DFT results

compound; symmetry; case; functional; Ead of O using HSE06 [eV]
rock-salt TiC; Fm-3m; (100) surface; the study of adsorption in HSE06 (starting from r2SCAN's structures); 0.283